Calculated properties

At the HSE06 level, Rb2LiNp3S8 in P1 shows a theoretical least direct gap of 1.54 eV.